Simulation summary

Ca$_{16}$Ge$_{15}$O$_{48}$N (P$\bar{1}$) / r2SCANh / unit cell volume: 819.2 Å³ / number of atoms in the cell: 80
UHg3Br6 (Pnnm) / r2SCAN+rVV10 / volume of the unit cell: 706.0 Å³ / number of formula units Z: 2
TiTaSi (I4/mmm) / GAM / unit cell volume (12 atoms): 190.9 Å³
Mg$_{4}$Ti$_{15}$ReN$_{20}$ (P4/m) / DFT-r2SCAN / cell volume V (Z = 1): 379.6 Å³
CaPtGa (Pnma) / r2SCAN+rVV10 / unit-cell volume (Z = 4): 234.5 Å³ / volume per atom: 19.54 Å³
InAl$_{2}$Sb$_{3}$ (P3m1) / optB88-vdW / cell volume (Z = 1): 195.3 Å³
La$_{2}$RhTe (R$\bar{3}$m) / DFT-PBEsol / unit cell volume (hexagonal axes, 12 atoms): 347.8 Å³
CoNi (P6$_{3}$/mmc) / DFT-PBE / unit cell volume: 43.60 Å³ / number of atoms in the cell: 4 / volume per atom: 10.90 Å³
Al3InP4 (P-43m) / DFT (LDA) / volume of the conventional unit cell (8 atoms): 168.8 Å³
InGaZnO4 (Imma) / PET-OMat-S (machine-learned potential) / cell volume V (28 atoms): 337.3 Å³
Pb$_{5}$Sn$_{3}$Br$_{16}$ (Cm) / r2SCAN+rVV10 / unit cell volume: 1740 Å³ / number of atoms in the cell: 48
PbFCl (F$\bar{4}$3m) / PET-OMat-S (machine-learned potential) / cell volume V (12 atoms): 288.8 Å³
PdSe2F (C2221) / DFT-r2SCAN / unit-cell volume: 305.0 Å³ / number of formula units Z: 4
cubic gallium nitride / GFN1-xTB (tight binding) / volume of the unit cell (Z = 4): 103.3 Å³ / volume per atom: 12.91 Å³
magnesium cobaltite (Cmcm) / DFT (LDA) / unit cell volume: 229.4 Å³ / number of atoms in the cell: 28
Ag$_{2}$CdSiS$_{4}$ (I$\bar{4}$2m) / DFT-r2SCAN / volume of the unit cell: 357.5 Å³ / number of atoms in the cell: 16
ordered Sn$_{0.25}$Ge$_{0.25}$Si$_{0.5}$O$_{2}$ (Pm) / DFT-r2SCAN / volume of the conventional unit cell: 110.7 Å³ / number of atoms in the cell: 12 / volume per atom: 9.221 Å³
Eu3AsBr3 (Pm-3m) / r2SCAN+rVV10 / cell volume: 224.6 Å³ / number of atoms in the cell: 7
Au4Zn2Al (I4/mmm) / MACE-MPA-0 (machine-learned potential) / unit-cell volume (Z = 2): 246.3 Å³
InGa$_{2}$AlSb$_{4}$ (P$\bar{4}$2m) / HSEsol / cell volume V: 237.1 Å³ / number of formula units Z: 1 / volume per atom: 29.64 Å³
MoTe2 (P21/m) / PBE+D3(BJ) / volume of the unit cell: 288.5 Å³ / number of formula units Z: 4
Rb$_{2}$NaBaF$_{6}$ (Fm$\bar{3}$m) / DFT-HSE06 / cell volume: 830.0 Å³ / number of formula units Z: 4
C-type lanthanum oxide / r2SCAN+D4 / cell volume V (80 atoms): 1463 Å³
CaSb$_{2}$O$_{4}$ (C2/m) / r2SCAN+rVV10 / unit cell volume (28 atoms): 458.4 Å³ / volume per atom: 16.37 Å³